Simulation summary

According to r2SCAN, O6RhSrTe in P312 has a net magnetic moment μ of 0.11 μB per atom.
At the PBEsol+U level, MgMnMo2O8 in P2 shows a net magnetic moment μ of 0.42 μB per atom.
According to HSE06+D3, Na3P in P63/mmc has a net magnetic moment μ of 0.00 μB per atom.
At the r2SCAN level, CaF6KZn in Imma shows a net magnetic moment μ of 0.00 μB per atom.
At the PBEsol level, Al2LaOs in Cmcm shows a net magnetic moment μ of 0.00 μB per atom.
According to r²SCAN+U, RbAc2CoO5 in P4/mbm has a net magnetic moment μ of 0.22 μB per atom.
According to r2SCAN, CGe2V2 in P63/mmc has a net magnetic moment μ of 0.00 μB per atom.
At the r2SCAN level, Ag2Cs8HgO in P-1 shows a net magnetic moment μ of 0.00 μB per atom.
At the r²SCAN+U level, F10MnSr4 in I4/m shows a net magnetic moment μ of 0.33 μB per atom.
At the r²SCAN+rVV10 level, As4Fe3Zn3 in Cm shows a net magnetic moment μ of 0.00 μB per atom.
According to PBEsol, Ga2NbRu4Ti in P4/mmm has a net magnetic moment μ of 0.00 μB per atom.
At the r2SCAN level, AgAlTi2 in P4/mmm shows a net magnetic moment μ of 0.00 μB per atom.
According to r2SCAN, BiTeTi3 in P21/m has a net magnetic moment μ of 0.00 μB per atom.
At the r2SCAN level, Au5Si2 in Cmcm shows a net magnetic moment μ of 0.00 μB per atom.
According to r²SCAN+U+rVV10, CrVO2Cl2 in Pmm2 has a net magnetic moment μ of 0.50 μB per atom.
At the HISS level, C4Cr3Nb in Pm-3m shows a net magnetic moment μ of 0.86 μB per atom.
According to r2SCAN, BaCu2Ni3 in P6/mmm has a net magnetic moment μ of 0.11 μB per atom.
According to HSE06+D3, TlIn2GaO4(OH)4 in P21 has a net magnetic moment μ of 0.00 μB per atom.
According to PBEsol, HfMo2Pb2Ta2Ti in Cmmm has a net magnetic moment μ of 0.00 μB per atom.
According to r²SCAN+rVV10, NiNb3S6 in P6322 has a net magnetic moment μ of 0.00 μB per atom.
At the r²SCAN+U level, AlCa2CrO5 in Ima2 shows a net magnetic moment μ of 0.00 μB per atom.
At the r2SCAN level, H3NbNi in Cmcm shows a net magnetic moment μ of 0.00 μB per atom.
At the r2SCAN level, ScHf2CN2 in P4/nmm shows a net magnetic moment μ of 0.00 μB per atom.
According to HSE06+D3, titanium monoboride (TiB) in Pnma has a net magnetic moment μ of 0.00 μB per atom.